Computed values

formula & symmetry & method & result \\
\hline
C16H12Br2N4O & Fdd2 & r²SCAN+rVV10 & hole mass (along c) 2.7 m_e; hole mass (along a) 12 m_e; hole mass (along b) 21 m_e \\
K2PbUTe4 & P2/m & r²SCAN+rVV10 & hole mass (along b) 0.44 m_e; hole mass (along [101]) 43 m_e \\
Al$_{8}$Zn$_{3}$CdS$_{16}$ & R3m, rhombohedral & r2SCAN & hole mass (in the ab plane) 0.96 m_e; hole mass (along c) 1.5 m_e \\
Mg3Te4O11 & P-1 & r2SCAN & hole mass (at 3° from c) 3.2 m_e; hole mass (at 6° from the normal to the bc plane) 6.9 m_e; hole mass (at 18° from the normal to the ac plane) 18 m_e \\